Calculated properties

monoclinic Fe2CoNi2 [Cm, no. 8] by MEAM (force field) → cell volume V (10 atoms) 114.1 Å³
monoclinic Ti2W2S5Se3 [Cm, no. 8] by r²SCAN+D3(BJ) → cell volume V 463.5 Å³, number of atoms in the cell 24
tetragonal Tl2CdSnSe4 [I-42m, no. 121] by r²SCAN → cell volume V 461.9 Å³, number of atoms in the cell 16, volume per atom 28.87 Å³
TaGaSb [P4/nmm] by GGA-PBEsol → cell volume V (6 atoms) 112.4 Å³, volume per atom 18.73 Å³
cubic CrW [Pm-3m, no. 221] by PET-OMat-S (machine-learned potential) → cell volume V 27.76 Å³, number of formula units Z 1, volume per atom 13.88 Å³
cytosine monohydrate (C4H7N3O2) by rVV10 → cell volume V 563.0 Å³, number of formula units Z 4, volume per atom 8.796 Å³
tetragonal ScHfN2 [I4_1/amd, no. 141] by GGA-PBEsol → cell volume V (Z = 4) 179.5 Å³, volume per atom 11.22 Å³
tetragonal Sr2MnNbO6 [I4/m, no. 87] by r²SCAN → cell volume V (Z = 2) 249.2 Å³, volume per atom 12.46 Å³
monoclinic KSc3SnS6 [P2_1/m, no. 11] by r²SCAN+rVV10 → cell volume V 502.3 Å³, number of formula units Z 2, volume per atom 22.83 Å³
trigonal RuCoNiSi6 [P3m1, no. 156] by SevenNet-l3i5 (machine-learned potential) → cell volume V (Z = 1) 122.8 Å³, volume per atom 13.64 Å³
monoclinic AuO [P2_1/c, no. 14] by r²SCAN → cell volume V (Z = 4) 118.0 Å³
rhombohedral Sc4GaN5 [R-3m, no. 166] by HSE → cell volume V (hexagonal axes) 327.0 Å³, number of formula units Z 3
rhombohedral Sr3Pb4Te7 [R3, no. 146] by r²SCAN+rVV10 → cell volume V (hexagonal axes, 42 atoms) 1494 Å³
tetragonal Fe2CoGa4 [I4/mmm, no. 139] by PET-OMat-S (machine-learned potential) → cell volume V 187.4 Å³, number of formula units Z 2
tetragonal TaPd2 [I4/mmm, no. 139] by r²SCAN+D3(BJ)-ATM → cell volume V 94.08 Å³, number of atoms in the cell 6
rhombohedral Sr3LaP3 [R3c, no. 161] by r²SCAN+rVV10 → cell volume V (hexagonal axes, 42 atoms) 1164 Å³, volume per atom 27.71 Å³